BaScSi in P4/nmm
functional: DFT (r2SCAN)
plasma frequency: 2.07 eV
Fermi velocity v$_{F}$ (rms): 3.34 ×10⁵ m/s
ρ$_{0}$ × λ: 39.5 ×10⁻¹⁶ Ω m²
lowest Drude plasma frequency: 2.02 eV
largest principal plasma frequency: 2.09 eV
resistivity–mean free path product along the best axis: 39.5 ×10⁻¹⁶ Ω m²

chalcopyrite InGaSb$_{2}$, electrons
functional: HSE06 + spin-orbit coupling
(S²σ/τ)_max at T = 300 K: 8.3 ×10¹⁰ W/(m K² s)
(S²σ/τ)_max at T = 600 K: 27 ×10¹⁰ W/(m K² s)
(S²σ/τ)_max at T = 900 K: 52 ×10¹⁰ W/(m K² s)

RhIn$_{5}$ in Pmma
functional: DFT (r2SCAN)
interband part of Im ε(ω) at a photon energy of 3 eV: 15
interband part of Im ε(ω) at a photon energy of 5 eV: 4.6

BaMg11Pd in C2/m
functional: DFT (r2SCAN)
Pd NQCC (absolute value): 43.3 MHz
maximum palladium nuclear quadrupole resonance (NQR) frequency: 11.5 MHz